Computed values

With linear response in r2SCAN, we obtain for BaRhCu2 [R3m] an electron-phonon coupling λ in r2SCAN of 0.21.